Simulation summary

formula  symmetry  system  functional  hole effective mass mh* harmonically averaged over directions [m0]  strain energy Es [meV per atom]  uniaxial stress (tension positive) [GPa]
trigonal AlAsInP  P3m1  uniaxial [1-100] strain of -3%  PBEsol  0.172  6.444  -2.740